DFT results

Formula & Symmetry & System & Functional & Remark & Surface energy γ [J/m^2] & expt. \\
\hline
hexagonal GaMg2 & P6_3/mmc & (0001) surface, 14.4 Å film & PET-MAD-S 1.6 (machine-learned potential) & - & 0.65 & - \\
LiNi5O6 & C2/m & (10-1) surface & r²SCAN & - & 1.02 & - \\
tetragonal Pd2Pt2Ca2P3 & I-4m2 & (100) surface, 8.2 Å film & HSE & doubtful: it includes the strain energy of another functional's geometry & 1.31 & - \\
monoclinic In2Au3Pd & C2/m & (100) surface, 17.8 Å film & r²SCAN & doubtful: it includes the strain energy of another functional's geometry & 0.94 & - \\
tetragonal IrV8 & I4/mmm & (110) surface, 12.6 Å film & r²SCAN & - & 3.04 & - \\
AlB2-type ZrB2 & - & (10-12) surface & r²SCAN & - & 3.54 & - \\
trigonal Ge2Sb2Te5 & - & (10-10) surface, terminated by a half-occupied layer of Ge2Te over SbTe2 & r2SCAN+rVV10 & - & 0.50 & - \\
ZnSiP2 & Pna21 & (110) surface & r²SCAN & may be polar & 1.02 & - \\
orthorhombic Bi3Sr2 & Pnna & (010) surface, terminated by a half-occupied layer of SrBi over Bi & r2SCAN+rVV10 & - & 0.60 & - \\
trigonal Co3Fe2Si & P-3m1 & (10-13) surface & r²SCAN & - & 2.56 & - \\
tetragonal CoLaAs2 & P4/nmm & (101) surface, 10.9 Å film & GGA-PBEsol & - & 0.97 & - \\
monoclinic Ni5Ge & C2/m & (100) surface, 3.7 Å film & r2SCAN+rVV10 & doubtful: it includes the strain energy of another functional's geometry & 2.63 & - \\
rhombohedral ScYAsTe & R3m & (11-20) surface, 8.0 Å film & HSE & doubtful: it includes the strain energy of another functional's geometry & 1.04 & - \\
CsY3Te4 & R-3m & (01-18) surface & r2SCAN+rVV10 & - & 0.48 & - \\
orthorhombic In4BaSe7 & Pmn2_1 & (011) surface & r2SCAN+rVV10 & perhaps lowered by a distortion & 0.55 & - \\
rock-salt TiC & - & (100) surface & r2SCAN+rVV10 & - & 2.07 & TiC (Fm-3m): mean surface energy 1.19 J/m² (face) \\
monoclinic AgFeSe2O8 & C2/m & (111) surface & r2SCAN+U & - & 0.48 & - \\
orthorhombic AgBa & Pnma & (101) surface & r²SCAN & - & 0.45 & - \\
W24Mo7Ge & Fm-3m & (110) surface & r²SCAN & - & 3.28 & - \\
Ba3Ga2ZrO8 & P-3m1 & (11-22) surface, ending in Ga over BaO & r²SCAN & - & 0.93 & - \\
orthorhombic Zr2S & Pnnm & (100) surface, terminated by a half-occupied layer of S over Zr, S, Zr, Zr, Zr, ZrS, Zr, Zr, ZrS, Zr, Zr, Zr, S, Zr and 2 S & r²SCAN & - & 1.28 & - \\
monoclinic IrZr2P & P2_1/m & (010) surface, 5.7 Å film & PET-OMAD-S (machine-learned potential) & - & 1.90 & - \\
rhombohedral RuMnTc3V3 & R3m & (01-12) surface & r2SCAN+rVV10 & - & 3.57 & - \\
orthorhombic AgBa2Si3 & Fddd & (001) surface, terminated by a half-occupied layer of Ba over AgSi3 & r²SCAN & - & 0.89 & - \\
tetragonal MgNa2SiS4 & I-42m & (110) surface & r2SCAN+rVV10 & - & 0.35 & - \\
monoclinic AlTlFeH6 & C2/m & (100) surface, no spin & r2SCAN+rVV10 & - & 0.20 & - \\
trigonal BeCaPH & P3m1 & (01-11) surface & r²SCAN & may be polar & 1.04 & - \\
orthorhombic Cu2SiTe3 & Imm2 & (100) surface, 6.3 Å film & r²SCAN & - & 0.31 & - \\
Ag5Al2 & I4/mmm & (110) surface, 6.5 Å film & r²SCAN & - & 1.01 & - \\
cubic BeCd3Te4 & P-43m & (100) surface & r2SCAN+rVV10 & - & 0.50 & - \\
cubic ZrOS & P2_13 & (210) surface, terminated by O over O and S & r²SCAN & - & 1.09 & - \\
orthorhombic Mo3Sc2Si4 & Pnma & (001) surface, terminated by Sc2Mo2 over Si & r²SCAN & - & 2.40 & - \\